La2CuTiS5 [Cmc21], at 600 K; r2SCAN; lattice thermal conductivity 1.5 W/(m K); isotopically pure lattice thermal conductivity 1.5 W/(m K); lattice thermal conductivity in 100 nm grains 1.2 W/(m K); lattice thermal diffusivity 0.75 mm²/s; isochoric heat capacity 1.96 MJ/(m³ K); heat capacity weighted anharmonic linewidth percent of frequency 4.5